When O(N) in monoclinic BaSi7N10 [Pc] (Wyckoff position 2a (0.22, 0.16, 0.34)) is calculated with r²SCAN with HSE06 band edges, the ZPL (h⁺ capture at q = -1) is 4.15 eV, the Franck-Condon shift dFC for capture of a hole by a center of charge -1 is 1.65 eV, the mean phonon energy of the q → q + 1 hole-capture transition with q = -1 is 61 meV, the Huang–Rhys factor (lower bound) for hole capture in the -1 charge state is 27.1, the classical activation barrier to radiationless hole capture at a centre of charge -1 is 0.95 eV and the luminescence peak if a centre of charge -1 captures a hole radiatively is 2.50 eV.